Computed values

With mBEEF, we obtain for Cr3RuAl4 [No. 123] a cell volume of 110.5 Å³, a number of formula units Z of 1 and a volume per atom of 13.81 Å³. Calculations on Bi2Sc2Hf3S12 [No. 12] with r2SCAN+rVV10 yield a cell volume V (Z = 2) of 908.2 Å³. With r²SCAN, we obtain for Zn4PbGeO8 [No. 12] a volume of the conventional unit cell (28 atoms) of 319.4 Å³. With r2SCAN+SOC, we obtain for Ru5Ir [No. 189] a volume of the unit cell of 81.65 Å³ and a number of atoms in the cell of 6. With r²SCAN, we obtain for MnNi6Al [Fm-3m] a volume of the unit cell (Z = 4) of 353.9 Å³ and a volume per atom of 11.06 Å³. Calculations on LaFe2In [No. 51] with r²SCAN yield a unit cell volume of 165.8 Å³ and a number of formula units Z of 2. Calculations on ZnMoO4 [F-43m] with r²SCAN yield a volume of the conventional unit cell (Z = 4) of 611.5 Å³. With GGA-PBEsol, we obtain for Al5Bi2AsSe3 [No. 25] a cell volume of 306.7 Å³, a number of atoms in the cell of 11 and a volume per atom of 27.88 Å³. With r²SCAN, we obtain for La2Ag3Al4Ge [P-4m2] a cell volume (Z = 1) of 211.0 Å³. Calculations on Sc6Bi3As2Te [No. 12] with r²SCAN yield a cell volume V (Z = 2) of 588.2 Å³. Calculations on ScCdAsSe [No. 156] with HSE06+D3 yield a unit cell volume of 92.80 Å³ and a number of atoms in the cell of 4. With GGA-PBEsol, we obtain for Mn2Fe5Co [No. 160] a cell volume (hexagonal axes, Z = 3) of 239.6 Å³. With r²SCAN, we obtain for Sc8ThN9 [I4/mmm] a cell volume (Z = 2) of 440.6 Å³. Calculations on RuIr3 [No. 221] with BLYP yield a unit cell volume (4 atoms) of 60.10 Å³. With DFT-LDA, we obtain for ScGeSbSe4 [R3m] a unit cell volume (hexagonal axes, 21 atoms) of 488.6 Å³. With r²SCAN, we obtain for ZrAl [No. 123] a volume of the unit cell (Z = 1) of 38.42 Å³ and a volume per atom of 19.21 Å³. With r²SCAN, we obtain for BaCuO2Br [Cmcm] a conventional cell volume (Z = 4) of 438.2 Å³ and a volume per atom of 21.91 Å³. With r²SCAN, we obtain for NiAs-type NiTe [P63/mmc] a unit cell volume of 73.96 Å³ and a number of atoms in the cell of 4. With GGA-PBEsol, we obtain for Ti7Mn2 [No. 12] a cell volume (18 atoms) of 267.6 Å³ and a volume per atom of 14.87 Å³. With SevenNet-l3i5 (machine-learned potential), we obtain for anatase TiO2 a unit cell volume of 140.8 Å³ and a number of atoms in the cell of 12. With GGA-PBEsol, we obtain for KAl6 [Pm-3m] a volume of the conventional unit cell (Z = 1) of 242.0 Å³ and a volume per atom of 34.57 Å³. Calculations on Li2BaSrH6 [No. 123] with GGA-PBEsol yield a unit cell volume of 115.0 Å³ and a number of atoms in the cell of 10. With PET-OMat-S (machine-learned potential), we obtain for MnPd8 [No. 139] a conventional cell volume (18 atoms) of 272.8 Å³. Calculations on cubic CuTi2S4 with r2SCAN+rVV10 yield a unit cell volume (56 atoms) of 983.9 Å³. Calculations on IrPd [No. 187] with PET-OMAD-S (machine-learned potential) yield a unit cell volume (Z = 1) of 28.56 Å³. With GGA-PBEsol, we obtain for AcMgPb [I4/mmm] a cell volume V (12 atoms) of 374.9 Å³ and a volume per atom of 31.24 Å³. With GGA-PBEsol, we obtain for Zr2SeS [No. 15] a unit cell volume (16 atoms) of 295.7 Å³. Calculations on CaCu2O4 [P-1] with r²SCAN yield a unit-cell volume (7 atoms) of 92.82 Å³ and a volume per atom of 13.26 Å³. With PW91, we obtain for CuTlO2 [No. 166] a conventional cell volume (hexagonal axes, 12 atoms) of 154.2 Å³. Calculations on Mg4S2SeTe [No. 160] with vdW-DF3-opt2 yield a volume of the unit cell (hexagonal axes, 24 atoms) of 626.8 Å³. With r²SCAN, we obtain for Li3Ba4SiP2 [No. 6] a conventional cell volume of 642.6 Å³, a number of formula units Z of 2 and a volume per atom of 32.13 Å³. With GGA-PBEsol, we obtain for Rh2Al2Sn [No. 164] a unit cell volume of 83.00 Å³, a number of formula units Z of 1 and a volume per atom of 16.60 Å³.